Computed values

formula & space group & theory & energy above hull [meV/atom] & cohesive energy [eV/atom] & states at Fermi level [per eV per atom] & unenhanced Sommerfeld coefficient [mJ/(mol K²)] & density [g/cm³] & formation energy with spin-orbit coupling [eV/atom] \\
\hline
Zr$_4$AuC$_2$As & P$\bar{6}$m2, no. 187 & r²SCAN & 69 & 6.48 & 0.46 & 8.56 & 8.19 & -0.955 \\